Compound  Symmetry  Theory  Result
Al4WTi  F222  PET-OMat-S (machine-learned potential)  unit cell volume (Z = 4) 381.5 Å³
CaNi12Ge3As4  P-6  PBEsol  unit-cell volume 271.8 Å³; number of formula units Z 1; volume per atom 13.59 Å³